With r2SCAN meta-GGA, we obtain for GaRu4Ge3 (No. 229) a shear modulus of 75 GPa and a Young's modulus of 203 GPa.

Calculations on Li3MgTaO5 (P-1) with DFT (PBEsol) yield a shear modulus of 73 GPa and a Young's modulus of 176 GPa.

Calculations on Sc3TiO2N2 (P4/mmm) with r2SCAN meta-GGA yield a shear modulus of 154 GPa and a Young's modulus of 371 GPa.

Calculations on Ni2P2O7 (No. 12) with r²SCAN+U yield a shear modulus of 68.5 GPa, a Young's modulus of 178 GPa, a Poisson ratio of 0.30, a density of 4.18 g/cm³, a hydrostatic bulk modulus of 148 GPa and a universal anisotropy index of 0.90. Measurements on it find a density of 4.1698 g/cm³ (β, single crystal, 853 K, X-ray density, high-temperature Weissenberg X-ray).